Computed values

HSE06 hybrid DFT gives TlYSe2 (P6_3/mmc) a calculated E_g^dir of 2.84 eV.